formula; symmetry; theory; remark; enthalpy of mixing ΔH_mix from the F-43m end members ScPtSb and ScPtBi [meV/atom]
Sc4Pt4BiSb3; P-43m; hybrid DFT (HSE06); doubtful: it includes the strain energy of another functional's geometry; 1.809